Within PBE segregation energy in McLean's isotherm, Nb-doped Cu (0.15% Nb, grain size d = 90 nm, Σ5(310) GBs) is found to have a solute left in the grains of 0.022 at%.
0.12% Bi-doped Ag with 80 nm grains and Σ5(100) twist GBs was studied in PBE segregation energy in McLean's isotherm, where its solute left in the grains equals 0.109 at%.